First-principles data

- zirconium ruthenium antimonide (Zr2Ru3Sb2) in R3m: DFT (r2SCAN) volume of the unit cell (hexagonal axes) 385.8 Å³, number of formula units Z 3, volume per atom 18.37 Å³
- thallium lead triiodide in Cmcm: rev-vdW-DF2 unit cell volume 822.2 Å³, number of atoms in the cell 20
- SrB6 in Pm-3m: vdW-DF-C09 unit cell volume (7 atoms) 74.57 Å³
- beryllium indium chloride (BeInCl3) in C2/m: r2SCAN+rVV10 conventional cell volume (20 atoms) 483.2 Å³
- Mn2FeIn in F-43m: AM05 (remark: not the ground state) volume of the conventional unit cell 216.6 Å³, number of atoms in the cell 16
- HfTa3 intermetallic in Fm-3m: sX-LDA cell volume 284.4 Å³, number of atoms in the cell 16
- lithium chromium selenide (LiCr5Se8) in Cm: DFT (r2SCAN) unit cell volume 619.4 Å³, number of atoms in the cell 28, volume per atom 22.12 Å³
- GdPt2Cd7 intermetallic in Pmmm: DFT (r2SCAN) volume of the unit cell (10 atoms) 231.4 Å³, volume per atom 23.14 Å³
- KAg2SbCl6 in R-3: DFT (r2SCAN) unit cell volume (hexagonal axes, Z = 3) 910.9 Å³, volume per atom 30.36 Å³
- Ce2HfO6 in Immm: PET-OMat-S (machine-learned potential) cell volume (18 atoms) 227.6 Å³, volume per atom 12.65 Å³
- CsCl-type rhodium aluminide: DFT (PBEsol) cell volume V (2 atoms) 26.24 Å³
- Hf3CTe in Cmcm: DFT (r2SCAN) unit cell volume (Z = 4) 362.2 Å³, volume per atom 18.11 Å³
- Fr3OI in P63/mmc: DFT (r2SCAN) cell volume V (10 atoms) 435.6 Å³
- lithium platinum phosphide (Li5Pt6P6) in Im-3m: DFT (r2SCAN) unit cell volume 520.5 Å³, number of atoms in the cell 34
- Li2ZnB2O5 in Cm: DFT (r2SCAN) unit-cell volume 187.6 Å³, number of formula units Z 2, volume per atom 9.380 Å³
- molybdenum titanium nitride (MoTi5N6) in P4/mmm: hybrid DFT (HSE06) unit cell volume 112.9 Å³, number of atoms in the cell 12, volume per atom 9.407 Å³
- manganese chromium boride (MnCrB2) in Amm2: DFT (PBEsol) unit cell volume (8 atoms) 64.81 Å³
- Fe3Si in Pm-3n: MACE-MPA-0 (machine-learned potential) unit cell volume 90.61 Å³, number of formula units Z 2
- ScZr4B4C3 in P-3m1: DFT (r2SCAN) volume of the conventional unit cell 140.2 Å³, number of formula units Z 1, volume per atom 11.68 Å³
- calcium bismuth antimonide (Ca4Bi2Sb) in I-42d: r2SCAN+rVV10 unit cell volume (Z = 4) 867.4 Å³
- Al7GeW12O48 in P1: DFT (r2SCAN) unit cell volume (Z = 2) 2097 Å³
- RuAl in R-3m: DFT-LDA unit cell volume (hexagonal axes) 80.92 Å³, number of formula units Z 3
- HgCl2 in Pnma: RPBE (remark: it relaxed far from the starting structure) unit cell volume 583.4 Å³, number of formula units Z 4, volume per atom 48.62 Å³
- Na5Li3 intermetallic in Im-3m: PET-OMat-S (machine-learned potential) unit-cell volume 487.7 Å³, number of formula units Z 2, volume per atom 30.48 Å³